compound, space group, case, functional, remark, result
Li₂ZnSiTe₄, I4̄2m, -, DFT (PBEsol), -, C33 41.73 GPa; C44 9.27 GPa; Poisson's ratio from the Hill-averaged bulk and shear moduli 0.338; vL (polycrystal) 3.225 km/s; transverse acoustic velocity vT in polycrystalline form 1.595 km/s; Debye temperature ΘD from the average sound velocity 175.1 K
MgMn2SnO6, R3, -, r2SCAN+U, -, electron effective mass for density of states calculations 3.4 mₑ; effective density of states at the conduction band edge at 300 K 1.6e+20 cm^-3; gap to the next-higher conduction band in the same spin channel 0.35 eV; ΔE from CBM to opposite-spin CBM 1.33 eV; hole effective mass 1.4 mₑ; hole DOS effective mass 2.4 mₑ
HfPdPtCu, I-4m2, -, DFT (r2SCAN), "metallic, and in good metals electrons carry most of the heat", "κe at 300 K (Wiedemann–Franz, PBEsol) 76 W/(m K); bulk-to-shear modulus ratio 2.62; longitudinal wave speed cL 4.51 km/s; transverse wave speed cT 2.27 km/s; average sound velocity 2.55 km/s; Debye temperature θD 305 K; theoretical minimum κL 0.82 W/(m K)"
Na₂LiPS₄, I4̄2m, -, DFT (r2SCAN), -, hole effective mass mh* in the (001) plane 1.1 mₑ; effective mass of holes in the c direction 2.3 mₑ
Pmmn CrSBr(001) on Fm-3m LiF(100), -, -, r2SCAN+rVV10, -, interfacial work of separation 0.184 J/m²; minimum interfacial distance 3.09 Å; interface dipole Δ -0.0416 eV
LiPaSnS₄, Imma, -, r2SCAN+rVV10, -, formation energy relative to the convex hull 67 meV atom⁻¹; cohesive energy 4.78 eV per atom; mass density 4.45 g/cm3; energy of formation including the spin-orbit interaction -1.323 eV per atom
β-GeSe2, P21/c, "interstitial Ge, in the growth that favours it most", r2SCAN+rVV10 with HSE06 band edges, further charges may be stable, formation energy E_f of the defect with charge +2 for a Fermi level at the top of the valence band -0.75 eV; formation energy E_f of the defect with charge +1 for a Fermi level at the top of the valence band 0.48 eV; formation energy E_f of the defect with charge 0 for a Fermi level at the top of the valence band 1.39 eV
Na3SbO4, P2/c, -, r2SCAN shifted to the HSE06 gap, -, index of refraction for a-polarized light (589 nm) 1.72; refractive index along the b axis at 589 nm 1.76; refractive index n for 589 nm light polarised normal to (001) 1.78